First-principles data

Within DFT (r2SCAN), CeCoGe2 [Cmcm, #63] is found to have a cell volume V of 296.3 Å³, a number of formula units Z of 4 and a volume per atom of 18.52 Å³.
ikunolite (Bi4S3) was studied in r2SCAN+rVV10, where its unit-cell volume (hexagonal axes, 21 atoms) equals 598.3 Å³ and its volume per atom equals 28.49 Å³.
NbRu2Al [Fm-3m] was studied in DFT-PBEsol, where its unit cell volume equals 229.6 Å³, its number of atoms in the cell equals 16 and its volume per atom equals 14.35 Å³.
Li3Tm4Te8 [P-3m1, #164] was studied in r2SCAN+rVV10, where its cell volume V equals 435.2 Å³ and its number of atoms in the cell equals 15.
HfZrSe4 [R-3m, #166] was studied in PET-MAD-S 1.6 (machine-learned potential), where its conventional cell volume (hexagonal axes) equals 401.2 Å³ and its number of formula units Z equals 3.
Within DFT-PBEsol, Si4Se5S [C2/m, #12] is found to have a unit cell volume of 398.2 Å³ and a number of formula units Z of 2.
Within DFT-PBEsol, Ti5VC4 [P-3m1, #164] is found to have a cell volume (10 atoms) of 117.3 Å³.
Pd2PtCo5 [Cmmm] was studied in DFT (r2SCAN), where its cell volume V equals 203.5 Å³ and its number of formula units Z equals 2.